First-principles data

CuNiSrSi (P63mc) was studied in DFT-PBEsol, where its electrical resistivity at 300 K equals 12.4 micro-ohm cm.

Within DFT-r2SCAN, Pd6Ca5Ge6 (Im-3m) is found to have an electrical resistivity at 300 K of 20.0 micro-ohm cm.